Simulation summary

hexagonal La₃Rh₂Ga₃ (space group P6̄2m) was studied in PBEsol+DMFT, where its electronic specific-heat coefficient γ equals 12.024 mJ/(mol K²).